First-principles data

the Ba$_2$OTe (1 0 1) surface (P4/nmm, #129) (outermost layer Te, subsurface Ba, from the bulk band edges) was studied in r2SCAN+rVV10, where its E$_{vac}$ − E$_{CBM}$ equals 2.77 eV.
Within r²SCAN, a (100)-oriented film of CdRb$_2$F$_2$Cl$_2$ (ca. 9 Å thick, in the ordered crystal's own setting) is found to have an E$_{vac}$ − E$_{CBM}$ of 1.95 eV.
The (10$\bar{1}$1) face of copper chromium selenide (CuCrSe$_2$) (R3m, #160) (outermost layer Se, subsurface Cr, from the bulk band edges) was studied in r²SCAN, where its E$_{vac}$ − E$_{CBM}$ equals 5.06 eV.
The (01-15) surface of delafossite CuInO2 (R-3m) (ending in half a plane of Cu over InO2, from the bulk band edges) was studied in HSE, where its E$_{vac}$ − E$_{CBM}$ equals 3.71 eV.
the K$_2$H$_7$P$_3$O$_9$ (0 1 0) surface (P$\bar{1}$, #2) (outermost layer H, subsurface KH, from the bulk band edges) was studied in r²SCAN, where its E$_{vac}$ − E$_{CBM}$ equals -0.62 eV.
Within HSE, the CaN$_6$ (0 1 0) surface (Fddd, #70) (outermost layer 2 N, subsurface CaN$_2$, from the bulk band edges) is found to have an E$_{vac}$ − E$_{CBM}$ of 2.14 eV.
the y-Y$_2$Si$_2$O$_7$ (0 1 0) surface (outermost layer half a layer of Y, subsurface 2 O, from the bulk band edges) was studied in r²SCAN, where its E$_{vac}$ − E$_{CBM}$ equals 0.16 eV.
Within WC, the (0 1 0) face of magnesium tantalum nitride (Mg$_2$TaN$_3$) (C2/m, #12) (13.9 Å slab) is found to have an E$_{vac}$ − E$_{CBM}$ of 4.32 eV.
Within HSE, the (010) surface of La2Ti2SiO9 (C2/m) (ending in Ti (out of TiO4) over 4 O (out of TiO4) and O, from the bulk band edges) is found to have an E$_{vac}$ − E$_{CBM}$ of 3.42 eV.
The (11-20) surface of KAsF6 (R-3m) (15.0 Å film) was studied in mTASK, where its E$_{vac}$ − E$_{CBM}$ equals 1.71 eV.
Within DFT-LDA, the (0 1 0) face of gold gallium telluride (AuGaTe$_3$) (P$\bar{1}$, #2) (12.8 Å slab) is found to have an E$_{vac}$ − E$_{CBM}$ of 4.63 eV.
The (10$\bar{1}$1) face of magnesium cadmium oxide (Mg$_2$CdO$_3$) (P$\bar{3}$m1, #164) (outermost layer half a layer of O, subsurface Mg, O and Mg, from the bulk band edges) was studied in HSE, where its E$_{vac}$ − E$_{CBM}$ equals 2.85 eV.
Within HSE, the (101) surface of NaNdO2 (I41/amd) (ending in Na over O, from the bulk band edges) (remark: 4f levels left out) is found to have an E$_{vac}$ − E$_{CBM}$ of 0.52 eV.
The (1 1 0) face of thallium iron sulfide (Tl$_2$Fe$_3$S$_4$) (Ibam, #72) (outermost layer Fe, subsurface 2 S, Tl and Fe, from the bulk band edges) was studied in r²SCAN, where its E$_{vac}$ − E$_{CBM}$ equals 4.37 eV.
Within HSE, the (10$\bar{1}$0) face of sodium arsenide (Na$_3$As) (P6$_3$/mmc, #194) (outermost layer half a layer of Na, subsurface Na$_2$As, from the bulk band edges) is found to have an E$_{vac}$ − E$_{CBM}$ of 2.20 eV.
Within GGA-PBEsol, a 2D sheet of As$_5$P (remark: doubtful) is found to have an E$_{vac}$ − E$_{CBM}$ of 3.85 eV.